First-principles data

Crystal & Symmetry & Method & Result & lab value \\
\hline
elpasolite Cs2KScCl6 & Fm-3m & r2SCAN+rVV10, averaged at 300 K & ⟨mh*⟩ 3.00 mₑ & - \\
calcium zinc selenide (CaZnSe2) & P3m1 & PBE & effective mass of electrons 0.14 mₑ & - \\
NaCa2IO6 & R-3 & r2SCAN & calculated density 4.22 g/cm3; formation energy ΔEcp relative to the most competing phases 33 meV/atom; cohesive energy per atom 4.30 eV per atom & - \\
calcium fluoride (CaF2) & Fm-3m & LDA (VWN) & calculated E_gap 7.03 eV & band gap 12.0 eV (approximate value) \\